Calculated properties

Formula  Symmetry  Method  Result
BaSrMgSi2O7  P21  LMBJ  conduction-band effective mass 0.58 m₀
orthorhombic BaB4O7  Pmn21, No. 31  r²SCAN  m_h* along c 2.6 m₀; hole effective mass along a 5.7 m₀; effective mass of holes in the b direction 31 m₀
LaIrGeN  P4/nmm  r²SCAN  density of states at the Fermi level with spin-orbit coupling 0.28 per eV per atom
orthorhombic GeH3Cl  Cmc21, No. 36  r2SCAN+rVV10  conduction-band effective mass 0.57 m₀